First-principles data

compound; space group; theory; result
SrLaCuGe3; Fmmm; r2SCAN; "N_4d(EF) of Sr in states/(eV·Sr atom) 0.63; N_5d(EF) of La in states/(eV·La atom) 0.87; N_4f(EF) of La in states/(eV·La atom) 0.11; N_3d(EF) of Cu in states/(eV·Cu atom) 0.094; N_4s(EF) of Ge in states/(eV·Ge atom) 0.015; N_4p(EF) of Ge in states/(eV·Ge atom) 0.24"
Sc4CuAl; Cm; r2SCAN; "N_3d(EF) of Sc in states/(eV·Sc atom) 0.66; N_3d(EF) of Cu in states/(eV·Cu atom) 0.082; N_3p(EF) of Al in states/(eV·Al atom) 0.25"
Y6GeSi2Se3; No. 12; r2SCAN; "N_4d(EF) of Y in states/(eV·Y atom) 0.16; N_4s(EF) of Ge in states/(eV·Ge atom) 0.00; N_4p(EF) of Ge in states/(eV·Ge atom) 0.20; N_3p(EF) of Si in states/(eV·Si atom) 0.18; N_4p(EF) of Se in states/(eV·Se atom) 0.043"
Mg2Pt3Zn2; No. 12; r2SCAN; "N_5d(EF) of Pt in states/(eV·Pt atom) 0.17; N_3d(EF) of Zn in states/(eV·Zn atom) 0.009"
LaNi2Rh3; No. 191; r2SCAN; "N_5d(EF) of La in states/(eV·La atom) 0.24; N_4f(EF) of La in states/(eV·La atom) 0.063; N_3d(EF) of Ni in states/(eV·Ni atom) 0.94; N_4d(EF) of Rh in states/(eV·Rh atom) 0.99"
La2Mg3Ga2; C2/m; r2SCAN; "N_5d(EF) of La in states/(eV·La atom) 1.03; N_4f(EF) of La in states/(eV·La atom) 0.074; N_4s(EF) of Ga in states/(eV·Ga atom) 0.033; N_4p(EF) of Ga in states/(eV·Ga atom) 0.33"
LaFeGeSi; No. 11; r2SCAN; "N_5d(EF) of La in states/(eV·La atom) 0.33; N_4f(EF) of La in states/(eV·La atom) 0.067; N_3d(EF) of Fe in states/(eV·Fe atom) 0.68; N_4s(EF) of Ge in states/(eV·Ge atom) 0.022; N_4p(EF) of Ge in states/(eV·Ge atom) 0.14; N_3p(EF) of Si in states/(eV·Si atom) 0.17"
Sc4NS; No. 12; r2SCAN; "N_3d(EF) of Sc in states/(eV·Sc atom) 0.48; N_2p(EF) of N in states/(eV·N atom) 0.017; N_3p(EF) of S in states/(eV·S atom) 0.023"
CrPt8Ga2; No. 12; r2SCAN; "N_3d(EF) of Cr in states/(eV·Cr atom) 0.74; N_5d(EF) of Pt in states/(eV·Pt atom) 0.73; N_4s(EF) of Ga in states/(eV·Ga atom) 0.077; N_4p(EF) of Ga in states/(eV·Ga atom) 0.19"
Lu4Os7Ge6; No. 229; r2SCAN; "N_5d(EF) of Lu in states/(eV·Lu atom) 0.36; N_4f(EF) of Lu in states/(eV·Lu atom) 0.024; N_5d(EF) of Os in states/(eV·Os atom) 1.35; N_4s(EF) of Ge in states/(eV·Ge atom) 0.017; N_4p(EF) of Ge in states/(eV·Ge atom) 0.36"
Am2(CN2)3; No. 12; r2SCAN; "N_6d(EF) of Am in states/(eV·Am atom) 0.013; N_5f(EF) of Am in states/(eV·Am atom) 0.52; N_2p(EF) of C in states/(eV·C atom) 0.005; N_2p(EF) of N in states/(eV·N atom) 0.026"
NbPdSn; No. 194; r2SCAN; "N_4d(EF) of Nb in states/(eV·Nb atom) 1.86; N_4d(EF) of Pd in states/(eV·Pd atom) 0.33; N_5s(EF) of Sn in states/(eV·Sn atom) 0.018; N_5p(EF) of Sn in states/(eV·Sn atom) 0.19"
MgNi2Cu3; No. 191; r2SCAN; "N_3d(EF) of Ni in states/(eV·Ni atom) 0.68; N_3d(EF) of Cu in states/(eV·Cu atom) 0.11"
Ta2VSe6; No. 12; r²SCAN+rVV10; "N_5d(EF) of Ta in states/(eV·Ta atom) 0.17; N_3d(EF) of V in states/(eV·V atom) 1.03; N_4p(EF) of Se in states/(eV·Se atom) 0.087"
CoNi2Sb6; P-31m; r2SCAN; "N_3d(EF) of Co in states/(eV·Co atom) 0.25; N_3d(EF) of Ni in states/(eV·Ni atom) 0.17; N_5s(EF) of Sb in states/(eV·Sb atom) 0.019; N_5p(EF) of Sb in states/(eV·Sb atom) 0.28"
ZrAu2Zn2; No. 63; r2SCAN; "N_4d(EF) of Zr in states/(eV·Zr atom) 0.84; N_5d(EF) of Au in states/(eV·Au atom) 0.076; N_3d(EF) of Zn in states/(eV·Zn atom) 0.006"
La2Zn3Al6; No. 189; r2SCAN; "N_5d(EF) of La in states/(eV·La atom) 0.68; N_4f(EF) of La in states/(eV·La atom) 0.053; N_3d(EF) of Zn in states/(eV·Zn atom) 0.011; N_3p(EF) of Al in states/(eV·Al atom) 0.16"
LaMg11In; C2/m; r2SCAN; "N_5d(EF) of La in states/(eV·La atom) 1.07; N_4f(EF) of La in states/(eV·La atom) 0.098; N_5s(EF) of In in states/(eV·In atom) 0.049; N_5p(EF) of In in states/(eV·In atom) 0.40"
LaPt2CuAl; No. 119; r2SCAN; "N_5d(EF) of La in states/(eV·La atom) 0.43; N_4f(EF) of La in states/(eV·La atom) 0.079; N_5d(EF) of Pt in states/(eV·Pt atom) 0.22; N_3d(EF) of Cu in states/(eV·Cu atom) 0.12; N_3p(EF) of Al in states/(eV·Al atom) 0.45"
Co6BP; C2; r2SCAN; "N_3d(EF) of Co in states/(eV·Co atom) 0.67; N_2p(EF) of B in states/(eV·B atom) 0.14; N_3p(EF) of P in states/(eV·P atom) 0.19"
Y4Au3Sn; No. 25; r2SCAN; "N_4d(EF) of Y in states/(eV·Y atom) 0.85; N_5d(EF) of Au in states/(eV·Au atom) 0.055; N_5s(EF) of Sn in states/(eV·Sn atom) 0.012; N_5p(EF) of Sn in states/(eV·Sn atom) 0.39"
LaPd2Ag; No. 166; r2SCAN; "N_5d(EF) of La in states/(eV·La atom) 0.72; N_4f(EF) of La in states/(eV·La atom) 0.045; N_4d(EF) of Pd in states/(eV·Pd atom) 0.13; N_4d(EF) of Ag in states/(eV·Ag atom) 0.070"
BaNiIr2; No. 166; r2SCAN; "N_5d(EF) of Ba in states/(eV·Ba atom) 0.059; N_3d(EF) of Ni in states/(eV·Ni atom) 0.83; N_5d(EF) of Ir in states/(eV·Ir atom) 0.66"
Mn5Ge; No. 65; r2SCAN; "N_3d(EF) of Mn in states/(eV·Mn atom) 0.60; N_4s(EF) of Ge in states/(eV·Ge atom) 0.028; N_4p(EF) of Ge in states/(eV·Ge atom) 0.28"